Computed values

According to HSE06 + spin-orbit coupling, Ag3AsS4 (P-43n) has a Seebeck coefficient at zero doping and 900 K with 1/τ(E) ∝ DOS(E) of -740 μV K⁻¹.